formula, symmetry, case, method, result
hexagonal CaIn2P2, #194, at 600 K, r2SCAN, lattice thermal conductivity along the a axis 3.0 W/m·K; lattice thermal conductivity along the b axis 3.0 W/m·K; LTC along the c-axis 2.6 W/m·K
ScSb3Te6, R-3m, at 300 K, r2SCAN+rVV10, lattice heat conductivity 1.5 W/m·K; lattice thermal conductivity without isotope scattering 1.5 W/m·K; κ_ph with boundary scattering for 100 nm grains 1.0 W/m·K; lattice thermal diffusivity 1.2 mm²/s; C_V/V 1.25 MJ/(m³ K); specific-heat-weighted anharmonic phonon linewidth in percent of frequency 2.6
tetragonal ZnNi2F6, #136, at 600 K, r2SCAN+U, lattice heat conductivity 5.1 W/m·K; lattice thermal conductivity without isotope scattering 5.1 W/m·K; κ_ph with boundary scattering for 100 nm grains 4.3 W/m·K; lattice thermal diffusivity 1.5 mm²/s; C_V/V 3.51 MJ/(m³ K); specific-heat-weighted anharmonic phonon linewidth in percent of frequency 4.4
cubic boron arsenide, #216, at 600 K, r2SCAN, lattice heat conductivity 420 W/m·K; lattice thermal conductivity without isotope scattering 440 W/m·K; κ_ph with boundary scattering for 100 nm grains 93 W/m·K; lattice thermal diffusivity 150 mm²/s; C_V/V 2.71 MJ/(m³ K); specific-heat-weighted anharmonic phonon linewidth in percent of frequency 0.12
tetragonal Mg2VF6, #136, at 600 K, r2SCAN+U, lattice heat conductivity 6.7 W/m·K; lattice thermal conductivity without isotope scattering 6.7 W/m·K; κ_ph with boundary scattering for 100 nm grains 5.7 W/m·K; lattice thermal diffusivity 1.9 mm²/s; C_V/V 3.44 MJ/(m³ K); specific-heat-weighted anharmonic phonon linewidth in percent of frequency 3.1
monoclinic Cu2ZnSiSeS3, #8, at 300 K, r2SCAN, lattice heat conductivity 6.8 W/m·K; lattice thermal conductivity without isotope scattering 6.9 W/m·K; κ_ph with boundary scattering for 100 nm grains 2.6 W/m·K; lattice thermal diffusivity 3.4 mm²/s; C_V/V 1.98 MJ/(m³ K); specific-heat-weighted anharmonic phonon linewidth in percent of frequency 2.5
rhombohedral Zn3In2Se6, #146, at 600 K, r2SCAN+rVV10, lattice thermal conductivity along the a axis 2.0 W/m·K; lattice thermal conductivity along the b axis 2.0 W/m·K; LTC along the c-axis 2.0 W/m·K
tetragonal Ca4BiAsO, #107, at 600 K, r2SCAN, lattice heat conductivity 1.5 W/m·K; lattice thermal conductivity without isotope scattering 1.5 W/m·K; κ_ph with boundary scattering for 100 nm grains 1.2 W/m·K; lattice thermal diffusivity 0.92 mm²/s; C_V/V 1.63 MJ/(m³ K); specific-heat-weighted anharmonic phonon linewidth in percent of frequency 5.8
tetragonal CsNa3Li12Ge4O16, #87, at 300 K, r2SCAN, lattice heat conductivity 1.4 W/m·K; lattice thermal conductivity without isotope scattering 1.4 W/m·K; κ_ph with boundary scattering for 100 nm grains 1.2 W/m·K; lattice thermal diffusivity 0.49 mm²/s; C_V/V 2.79 MJ/(m³ K); specific-heat-weighted anharmonic phonon linewidth in percent of frequency 6.1
trigonal Ba3Zr2TiO9, #164, at 300 K, r2SCAN, lattice thermal conductivity along the a axis 5.4 W/m·K; lattice thermal conductivity along the b axis 5.4 W/m·K; LTC along the c-axis 5.5 W/m·K
monoclinic MgSn2Se4, #12, at 300 K, r2SCAN+rVV10, lattice thermal conductivity along the a axis 0.85 W/m·K; lattice thermal conductivity along the b axis 1.2 W/m·K; LTC along the c-axis 0.96 W/m·K
monoclinic strontium gallium tantalate, #12, at 600 K, r2SCAN, lattice thermal conductivity along the a axis 2.6 W/m·K; lattice thermal conductivity along the b axis 2.6 W/m·K; LTC along the c-axis 2.8 W/m·K
hexagonal Gd3ZnAlS7, #173, at 600 K, r2SCAN, lattice thermal conductivity along the a axis 0.71 W/m·K; lattice thermal conductivity along the b axis 0.71 W/m·K; LTC along the c-axis 1.1 W/m·K
Sr10(PO4)6S, P-3, at 300 K, r2SCAN, lattice heat conductivity 1.0 W/m·K; lattice thermal conductivity without isotope scattering 1.0 W/m·K; κ_ph with boundary scattering for 100 nm grains 0.93 W/m·K; lattice thermal diffusivity 0.50 mm²/s; C_V/V 2.02 MJ/(m³ K)
tetragonal CaSmCuO3Cl, #129, at 300 K, r2SCAN, lattice heat conductivity 3.2 W/m·K; lattice thermal conductivity without isotope scattering 3.2 W/m·K; κ_ph with boundary scattering for 100 nm grains 2.8 W/m·K; lattice thermal diffusivity 1.3 mm²/s; C_V/V 2.43 MJ/(m³ K); specific-heat-weighted anharmonic phonon linewidth in percent of frequency 4.2
CeS2, Pnma, at 600 K, r2SCAN, lattice heat conductivity 1.4 W/m·K; lattice thermal conductivity without isotope scattering 1.4 W/m·K; κ_ph with boundary scattering for 100 nm grains 1.2 W/m·K; lattice thermal diffusivity 0.80 mm²/s; C_V/V 1.80 MJ/(m³ K); specific-heat-weighted anharmonic phonon linewidth in percent of frequency 4.1
orthorhombic BaCaSn, #62, at 600 K, r2SCAN, lattice heat conductivity 0.79 W/m·K; lattice thermal conductivity without isotope scattering 0.79 W/m·K; κ_ph with boundary scattering for 100 nm grains 0.65 W/m·K; lattice thermal diffusivity 0.73 mm²/s; C_V/V 1.08 MJ/(m³ K); specific-heat-weighted anharmonic phonon linewidth in percent of frequency 3.3
MnFeP4O12, C2/c, at 300 K, r2SCAN+U, lattice thermal conductivity along the a axis 1.0 W/m·K; lattice thermal conductivity along the b axis 1.3 W/m·K; LTC along the c-axis 1.2 W/m·K
SrHfO3, Pnma, at 600 K, r2SCAN, lattice heat conductivity 2.5 W/m·K; lattice thermal conductivity without isotope scattering 2.5 W/m·K; κ_ph with boundary scattering for 100 nm grains 2.2 W/m·K; lattice thermal diffusivity 0.87 mm²/s; C_V/V 2.86 MJ/(m³ K); specific-heat-weighted anharmonic phonon linewidth in percent of frequency 6.2
tetragonal ZnIrTaO6, #102, at 300 K, r2SCAN, lattice thermal conductivity along the a axis 5.5 W/m·K; lattice thermal conductivity along the b axis 5.5 W/m·K; LTC along the c-axis 5.1 W/m·K
monoclinic titanium pyroarsenate, #14, at 600 K, r2SCAN, lattice thermal conductivity along the a axis 2.0 W/m·K; lattice thermal conductivity along the b axis 1.6 W/m·K; LTC along the c-axis 1.6 W/m·K
monoclinic InGa2Sb3, #9, at 600 K, r2SCAN+rVV10, lattice heat conductivity 5.8 W/m·K; lattice thermal conductivity without isotope scattering 5.9 W/m·K; κ_ph with boundary scattering for 100 nm grains 2.8 W/m·K; lattice thermal diffusivity 4.3 mm²/s; C_V/V 1.35 MJ/(m³ K); specific-heat-weighted anharmonic phonon linewidth in percent of frequency 1.6
monoclinic Hg2Ge2AsP3, #5, at 600 K, r2SCAN, lattice heat conductivity 0.85 W/m·K; lattice thermal conductivity without isotope scattering 0.86 W/m·K; κ_ph with boundary scattering for 100 nm grains 0.64 W/m·K; lattice thermal diffusivity 0.49 mm²/s; C_V/V 1.75 MJ/(m³ K); specific-heat-weighted anharmonic phonon linewidth in percent of frequency 3.7
monoclinic InGa2N3, #9, at 300 K, r2SCAN, lattice thermal conductivity along the a axis 68 W/m·K; lattice thermal conductivity along the b axis 60 W/m·K; LTC along the c-axis 67 W/m·K